Simulation summary

When Tl3WI2Cl6 (P-1) is calculated with r2SCAN+U+rVV10, the magnetic moment is 1.00 μB per formula unit.